crystal & symmetry & method & result \\
\hline
PbO2 & I4/m & r2SCAN & electron density of states mass 0.30 m_e; effective density of conduction states at 300 K 4.1e+18 per cm³; distance to the next conduction band 2.56 eV; hole mass 12 m_e; hole density of states mass 12 m_e; effective density of valence states at 300 K 1.1e+21 per cm³ \\
C$_{13}$H$_{10}$N$_{2}$O$_{6}$ & #2 & r2SCAN+rVV10 & electron density of states mass 5.7 m_e; effective density of conduction states at 300 K 3.5e+20 per cm³; distance to the next conduction band 0.13 eV; hole density of states mass 25 m_e; effective density of valence states at 300 K 3.2e+21 per cm³; distance to the next valence band 0.00 eV \\
PtFe$_{2}$Cl$_{8}$ & #12 & r2SCAN+U+rVV10 & electron density of states mass 24 m_e; effective density of conduction states at 300 K 2.9e+21 per cm³; distance to the next conduction band of its spin 0.00 eV; hole mass 9.0 m_e; hole density of states mass 12 m_e; effective density of valence states at 300 K 1e+21 per cm³ \\
Zn$_{3}$CaO$_{4}$ & #8 & r2SCAN & electron density of states mass 0.26 m_e; effective density of conduction states at 300 K 3.3e+18 per cm³; distance to the next conduction band 4.00 eV; hole mass 3.2 m_e; hole density of states mass 7.0 m_e; effective density of valence states at 300 K 4.7e+20 per cm³ \\
CrBiSbO$_{6}$ & #102 & r2SCAN+U & electron density of states mass 1.3 m_e; effective density of conduction states at 300 K 3.6e+19 per cm³; distance to the next conduction band of its spin 0.25 eV; hole mass 3.0 m_e; hole density of states mass 8.8 m_e; effective density of valence states at 300 K 6.6e+20 per cm³ \\
olivine-type lithium zinc iodide & - & r2SCAN+rVV10 & electron density of states mass 1.2 m_e; effective density of conduction states at 300 K 3.2e+19 per cm³; distance to the next conduction band 0.00 eV; hole mass 2.1 m_e; hole density of states mass 4.3 m_e; effective density of valence states at 300 K 2.2e+20 per cm³ \\
SnMnAg$_{2}$S$_{4}$ & #82 & r2SCAN & electron density of states mass 0.24 m_e; effective density of conduction states at 300 K 2.9e+18 per cm³; distance to the next conduction band of its spin 0.77 eV; hole mass 2.2 m_e; hole density of states mass 3.6 m_e; effective density of valence states at 300 K 1.7e+20 per cm³ \\
(BCl3)(BI2Cl) & Pm & r2SCAN+rVV10 & electron density of states mass 3.2 m_e; effective density of conduction states at 300 K 1.4e+20 per cm³; distance to the next conduction band 0.48 eV; hole mass 2.7 m_e; hole density of states mass 7.9 m_e; effective density of valence states at 300 K 5.5e+20 per cm³ \\